Computed values

Cu3Au4Zn2 [C2/m] by r²SCAN → ⟨V_Bader⟩(Cu) 11.6 Å^3, ⟨V_Bader⟩(Au) 18.7 Å^3, ⟨V_Bader⟩(Zn) 11.2 Å^3
Ca4Pd3Au [P4/mmm] by r²SCAN → ⟨V_Bader⟩(Ca) 13.6 Å^3, ⟨V_Bader⟩(Pd) 30.0 Å^3, ⟨V_Bader⟩(Au) 32.1 Å^3
Sm3FeAlS7 [P6_3] by r²SCAN → ⟨V_Bader⟩(Sm) 17.6 Å^3, ⟨V_Bader⟩(Fe) 10.7 Å^3, ⟨V_Bader⟩(Al) 4.9 Å^3, ⟨V_Bader⟩(S) 26.8 Å^3
V11Rh [Immm] by r²SCAN → ⟨V_Bader⟩(V) 12.6 Å^3, ⟨V_Bader⟩(Rh) 20.2 Å^3
CeBi2Cu2O4S2 [I4/mmm] by r²SCAN → ⟨V_Bader⟩(Ce) 15.3 Å^3, ⟨V_Bader⟩(Bi) 18.7 Å^3, ⟨V_Bader⟩(Cu) 12.2 Å^3, ⟨V_Bader⟩(O) 12.6 Å^3, ⟨V_Bader⟩(S) 22.2 Å^3
SrCaAgSb [F-43m] by r2SCAN+rVV10 → ⟨V_Bader⟩(Sr) 19.7 Å^3, ⟨V_Bader⟩(Ca) 15.6 Å^3, ⟨V_Bader⟩(Ag) 33.5 Å^3, ⟨V_Bader⟩(Sb) 45.0 Å^3
Cs3Sn2Cl7 [I4/mmm] by r2SCAN+rVV10 → ⟨V_Bader⟩(Cs) 40.7 Å^3, ⟨V_Bader⟩(Sn) 20.6 Å^3, ⟨V_Bader⟩(Cl) 35.2 Å^3
La12Co6Ag [Im-3] by r²SCAN → ⟨V_Bader⟩(La) 28.6 Å^3, ⟨V_Bader⟩(Co) 22.3 Å^3, ⟨V_Bader⟩(Ag) 41.2 Å^3
MgAg5Al2 [I4/mmm] by r²SCAN → ⟨V_Bader⟩(Mg) 5.8 Å^3, ⟨V_Bader⟩(Ag) 20.7 Å^3, ⟨V_Bader⟩(Al) 12.3 Å^3
C18H26CuN4O4S2 [P-1] by r2SCAN+rVV10 → ⟨V_Bader⟩(N) 12.4 Å^3, ⟨V_Bader⟩(H) 6.1 Å^3, ⟨V_Bader⟩(Cu) 10.3 Å^3, ⟨V_Bader⟩(C) 10.0 Å^3, ⟨V_Bader⟩(O) 16.8 Å^3, ⟨V_Bader⟩(S) 5.3 Å^3
CuAsS [R-3m] by r2SCAN+rVV10 → ⟨V_Bader⟩(Cu) 11.9 Å^3, ⟨V_Bader⟩(As) 22.6 Å^3, ⟨V_Bader⟩(S) 21.4 Å^3
CaPd3In2 [P6_3/mmc] by r²SCAN → ⟨V_Bader⟩(Ca) 13.2 Å^3, ⟨V_Bader⟩(Pd) 21.5 Å^3, ⟨V_Bader⟩(In) 19.3 Å^3
Ni7Al12 [P-1] by r²SCAN → ⟨V_Bader⟩(Ni) 21.7 Å^3, ⟨V_Bader⟩(Al) 8.0 Å^3
C11H4O3S2 [P21] by r2SCAN+rVV10 → ⟨V_Bader⟩(C) 9.4 Å^3, ⟨V_Bader⟩(H) 6.2 Å^3, ⟨V_Bader⟩(O) 17.8 Å^3, ⟨V_Bader⟩(S) 22.3 Å^3
BaCaP4O12 [P2_1/c] by r²SCAN → ⟨V_Bader⟩(Ba) 24.9 Å^3, ⟨V_Bader⟩(Ca) 12.2 Å^3, ⟨V_Bader⟩(P) 2.9 Å^3, ⟨V_Bader⟩(O) 16.9 Å^3
Cs3CePu2S6 [C2/m] by r2SCAN+rVV10 → ⟨V_Bader⟩(Cs) 36.6 Å^3, ⟨V_Bader⟩(Ce) 20.8 Å^3, ⟨V_Bader⟩(Pu) 21.1 Å^3, ⟨V_Bader⟩(S) 32.5 Å^3
SrPtZn2 [Pnma] by r²SCAN → ⟨V_Bader⟩(Sr) 19.0 Å^3, ⟨V_Bader⟩(Pt) 27.2 Å^3, ⟨V_Bader⟩(Zn) 17.7 Å^3
CsRb2AsCl6 [P21/c] by r2SCAN+rVV10 → ⟨V_Bader⟩(Cs) 38.6 Å^3, ⟨V_Bader⟩(Rb) 28.6 Å^3, ⟨V_Bader⟩(As) 14.0 Å^3, ⟨V_Bader⟩(Cl) 34.7 Å^3
Sc2RuCu [P4/mmm] by r²SCAN → ⟨V_Bader⟩(Sc) 10.8 Å^3, ⟨V_Bader⟩(Ru) 23.9 Å^3, ⟨V_Bader⟩(Cu) 21.3 Å^3
Tb7FeI12 [R-3] by r2SCAN+rVV10 → ⟨V_Bader⟩(Tb) 19.2 Å^3, ⟨V_Bader⟩(Fe) 29.5 Å^3, ⟨V_Bader⟩(I) 46.8 Å^3
Nb12PtZn3 [Pmmm] by r²SCAN → ⟨V_Bader⟩(Nb) 16.9 Å^3, ⟨V_Bader⟩(Pt) 22.9 Å^3, ⟨V_Bader⟩(Zn) 16.2 Å^3
RuPt2Al3 [P4/mmm] by r²SCAN → ⟨V_Bader⟩(Ru) 22.3 Å^3, ⟨V_Bader⟩(Pt) 23.3 Å^3, ⟨V_Bader⟩(Al) 4.9 Å^3
MgAgAl [Amm2] by r²SCAN → ⟨V_Bader⟩(Mg) 7.0 Å^3, ⟨V_Bader⟩(Ag) 28.6 Å^3, ⟨V_Bader⟩(Al) 18.9 Å^3
Li4Fe3Cr3Sn2O16 [P1] by r2SCAN+U → ⟨V_Bader⟩(Li) 3.0 Å^3, ⟨V_Bader⟩(Fe) 7.5 Å^3, ⟨V_Bader⟩(Cr) 7.2 Å^3, ⟨V_Bader⟩(Sn) 10.2 Å^3, ⟨V_Bader⟩(O) 13.3 Å^3